Computed values

r2SCAN+rVV10 gives Na2ZnGeO4 (space group I-4) a bulk modulus of 70 GPa.

PBEsol gives pyrite-type MgTe$_{2}$ a Poisson's ratio (Hill average) of 0.267, a longitudinal speed of sound in a polycrystal of 3.691 km/s, a transverse speed of sound in a polycrystal of 2.080 km/s and an elastic Debye temperature of 225.3 K.